DFT results

Calculations on the PtTe2/1L-MoTe2 contact with r²SCAN+rVV10 yield a W_ad (unrelaxed) of 0.279 J m-2, an interfacial separation d_int of 3.71 Å, a contact work function of 4.39 eV and a vacuum level change (sheet-covered minus bare surface) of -0.102 eV. With r²SCAN+rVV10, we obtain for the NiAl(110)/1L-SnO contact a W_ad (unrelaxed) of 1.09 J m-2, an interfacial separation d_int of 2.43 Å, a contact work function of 4.88 eV and a vacuum level change (sheet-covered minus bare surface) of -1.41 eV. Calculations on the NiSi2(110)/1L-PtSe2 contact with r²SCAN+rVV10 yield a W_ad (unrelaxed) of 0.507 J m-2, an interfacial separation d_int of 2.87 Å, a contact work function of 4.80 eV and a vacuum level change (sheet-covered minus bare surface) of 0.0901 eV. Calculations on the Pb(100)/1L-h-BN contact with r²SCAN+rVV10 yield a W_ad (unrelaxed) of 0.262 J m-2, an interfacial separation d_int of 3.669 Å, a contact work function of 3.960 eV and a vacuum level change (sheet-covered minus bare surface) of -0.359 eV. Calculations on the Tl(0001)/1L-InSe contact with r²SCAN+rVV10 yield a W_ad (unrelaxed) of 0.399 J m-2, an interfacial separation d_int of 3.14 Å, a contact work function of 3.61 eV and a vacuum level change (sheet-covered minus bare surface) of 0.576 eV. Calculations on the VTe2/1L-ZrSe2 contact with r²SCAN+rVV10 yield a W_ad (unrelaxed) of 0.266 J m-2, an interfacial separation d_int of 3.55 Å, a contact work function of 4.83 eV and a vacuum level change (sheet-covered minus bare surface) of 0.401 eV. Calculations on the Nb(110)/1L-HfSe2 contact with r²SCAN+rVV10 yield a W_ad (unrelaxed) of 1.758 J m-2, an interfacial separation d_int of 2.22 Å, a contact work function of 4.699 eV and a vacuum level change (sheet-covered minus bare surface) of 0.068 eV. Calculations on the Pb(111)/1L-BiOBr contact with r²SCAN+rVV10 yield a W_ad (unrelaxed) of 0.305 J m-2, an interfacial separation d_int of 3.43 Å, a contact work function of 3.80 eV and a vacuum level change (sheet-covered minus bare surface) of 0.599 eV. With r²SCAN+rVV10, we obtain for the W(110)/1L-HfS2 contact (remark: the sheet didn't stay whole) a W_ad (unrelaxed) of 2.38 J m-2, an interfacial separation d_int of 2.25 Å, a contact work function of 4.94 eV and a vacuum level change (sheet-covered minus bare surface) of -0.110 eV. Calculations on the Pd(111)/1L-Sb2Te3 contact with r²SCAN+rVV10 yield a W_ad (unrelaxed) of 1.852 J m-2, an interfacial separation d_int of 2.201 Å, a contact work function of 5.289 eV and a vacuum level change (sheet-covered minus bare surface) of -0.678 eV. With r²SCAN+rVV10, we obtain for the Ag(110)/1L-WSe2 contact a W_ad (unrelaxed) of 0.703 J m-2, an interfacial separation d_int of 2.626 Å and a contact work function of 4.123 eV. With r²SCAN+rVV10, we obtain for the ZrTe2/1L-HfSe2 contact a W_ad (unrelaxed) of 0.239 J m-2, an interfacial separation d_int of 3.521 Å, a contact work function of 5.032 eV and a vacuum level change (sheet-covered minus bare surface) of 0.049 eV.